{"formula": "Fe5Co", "sg": "C2/m", "xc": "r2SCAN", "log moment slope with log volume": 0.46, "hydrostatic bulk modulus [GPa]": 191}
{"formula": "GdLa3O4Cl4", "sg": "Pmm2", "xc": "r2SCAN shifted to the HSE06 gap", "refractive index at 589 nm (along a)": 2.01, "refractive index at 589 nm (along b)": 2.01, "refractive index at 589 nm (along c)": 1.97}
{"formula": "VRaTlS4", "sg": "P21/m", "xc": "r2SCAN+rVV10", "energy above hull [meV/atom]": 17, "cohesive energy [eV/atom]": 4.34, "density [g/cm³]": 5.12, "formation energy with spin-orbit coupling [eV/atom]": -1.281}
{"formula": "K2NaLaBr6", "sg": "P21/c", "xc": "r2SCAN+rVV10", "field gradient Vzz (K) [×10²¹ V/m²]": -0.81, "field gradient's asymmetry (K)": 0.61, "quadrupole coupling size (K) [MHz]": 1.18, "highest NQR line (K) [MHz]": 0.624, "field gradient Vzz (Na) [×10²¹ V/m²]": 0.157, "field gradient's asymmetry (Na)": 0.44}
{"formula": "Pd6TiSb", "sg": "P4/mmm", "xc": "r2SCAN", "nearest neighbours (Pd–Pd) [Å]": 2.71, "nearest neighbours (Ti–Pd) [Å]": 2.74, "nearest neighbours (Pd–Sb) [Å]": 2.81}
{"formula": "Ge(SeO3)2", "sg": "Pa-3", "case": "Cl on O's site", "xc": "r2SCAN with HSE06 band edges", "zero phonon line (hole capture at charge 0) [eV]": 2.86, "relaxation energy (hole capture at charge 0) [eV]": 1.21, "mean phonon energy (hole capture at charge 0) [meV]": 48, "lower bound on the Huang Rhys factor (hole capture at charge 0)": 25.1, "classical barrier to nonradiative capture (hole capture at charge 0) [eV]": 0.56, "emission peak if radiative (hole capture at charge 0) [eV]": 1.65}
{"formula": "PdP4", "sg": "P21/c", "xc": "r2SCAN", "formation energy [eV per atom]": -0.25}
{"formula": "Ca10Ge16B6O51", "sg": "Pba2", "xc": "r2SCAN0", "lattice constant a [Å]": 15.035, "lattice constant b [Å]": 26.240, "lattice constant c [Å]": 4.693}
{"formula": "SnNb2O6", "sg": "C2/c", "case": "interstitial Sn", "xc": "r2SCAN with HSE06 band edges", "remark": "further charges may be stable", "zero phonon line (hole capture at charge +2) [eV]": 1.46, "relaxation energy (hole capture at charge +2) [eV]": 0.45, "mean phonon energy (hole capture at charge +2) [meV]": 54, "lower bound on the Huang Rhys factor (hole capture at charge +2)": 8.3, "emission peak if radiative (hole capture at charge +2) [eV]": 1.00}
{"formula": "I41/amd WB(001) on top of P21/c La2SiO5(010)", "xc": "r2SCAN+rVV10", "remark": "this method failed a lab check: work of separation", "work of separation [J/m²]": 1.02}
{"formula": "La3GeS2", "sg": "P-3m1", "case": "(11-20) facet, 8.5 Å film", "xc": "r2SCAN+SOC", "work function [eV]": 2.84}
{"formula": "ordered Hg0.5Zn0.5S0.25Te0.75", "sg": "R3m", "xc": "PET-OMAD-S (machine-learned potential)", "elastic constant C44 [GPa]": 14.68, "Poisson's ratio (Hill average)": 0.354, "longitudinal speed of sound in a polycrystal [km/s]": 3.112, "transverse speed of sound in a polycrystal [km/s]": 1.478, "elastic Debye temperature [K]": 161.2}
{"formula": "Y6BSe5", "sg": "C2/m", "xc": "r2SCAN", "electrons per atom (filled shells, Y 4d)": 2.0, "electrons per atom (filled shells, B 2p)": 2.7, "band centre from the Fermi level (filled shells, B 2p) [eV]": -1.68, "electrons per atom (filled shells, Se 4p)": 4.7, "band centre from the Fermi level (filled shells, Se 4p) [eV]": -4.85}
{"formula": "Mg2BiTlO6", "sg": "R3", "xc": "r2SCAN + spin-orbit coupling", "valence spin splitting [meV]": 7, "conduction spin splitting [meV]": 0.00}
{"formula": "Ga2Pt2Ba", "sg": "I4/mmm", "xc": "SevenNet-0 (machine-learned potential)", "volume [Å³ per atom]": 21.6}
{"formula": "P21/c La2SiO5(010) on top of P42/mnm IrO2(110)", "xc": "r2SCAN+rVV10", "remark": "this method missed its lab check", "static permittivity of the film's bulk crystal along the normal": 14.5, "electronic permittivity of the film's bulk crystal along the normal": 3.65}
{"formula": "InBa2O3I", "sg": "P4/nmm", "xc": "r2SCAN", "shear modulus [GPa]": 21, "Young's modulus [GPa]": 52}
{"formula": "Pd4Ni3", "sg": "I4/mmm", "case": "(001) facet", "xc": "r2SCAN", "surface energy [J/m²]": 1.61}
{"formula": "CaLa2VO6", "sg": "P21/c", "xc": "r2SCAN+U", "shear modulus [GPa]": 65.5, "Young's modulus [GPa]": 171, "Poisson ratio": 0.30, "density [g/cm³]": 5.76, "hydrostatic bulk modulus [GPa]": 144, "universal anisotropy index": 0.27}
{"formula": "ZnCoSb", "sg": "Pnma", "xc": "r2SCAN", "electrons per atom (filled shells, Co 3d)": 8.1, "band centre from the Fermi level (filled shells, Co 3d) [eV]": -1.75, "electrons per atom (filled shells, Zn 3d)": 10, "band centre from the Fermi level (filled shells, Zn 3d) [eV]": -7.64, "electrons per atom (filled shells, Sb 5s)": 1.7, "band centre from the Fermi level (filled shells, Sb 5s) [eV]": -10.16}
{"formula": "AuRhRuNb", "sg": "Pmmm", "xc": "r2SCAN", "computed band gap [eV]": 0.00}
{"formula": "AlNiTh", "sg": "P-62m", "xc": "r2SCAN", "bulk modulus [GPa]": 109}
{"formula": "ScSrTlCl6", "sg": "P-31c", "xc": "r2SCAN+rVV10", "energy above hull [meV/atom]": 49, "cohesive energy [eV/atom]": 4.15, "density [g/cm³]": 3.30, "formation energy with spin-orbit coupling [eV/atom]": -2.310}
{"formula": "Tl2RbHCl4", "sg": "Fmm2", "xc": "r2SCAN+rVV10", "energy above hull [meV/atom]": 92, "cohesive energy [eV/atom]": 2.91, "density [g/cm³]": 4.14, "formation energy with spin-orbit coupling [eV/atom]": -1.223}